ZnO (P63mc), Br migration by the interstitial mechanism, wurtzite, charge -1 | r2SCAN | three-dimensional migration energy 0.95 eV
HfO<sub>2</sub>, diffusion of the F<sub>O</sub>-V<sub>O</sub> complex, monoclinic, +1 charge state | r2SCAN (remark: this method missed its lab check) | migration barrier in the (1 0 0) plane 2.98 eV
Si<sub>3</sub>N<sub>4</sub>, As interstitial migration, β-phase, -1 charge state | CCSD(T) embedded in RPA+ (remark: this method missed its lab check) | migration barrier along [0 0 1] 0.35 eV
GeO2, W migration by the interstitial mechanism, rutile, charge +3, unpaired electrons: 1 | HSE06 (remark: this method missed its lab check) | migration barrier along [0 0 1] 2.39 eV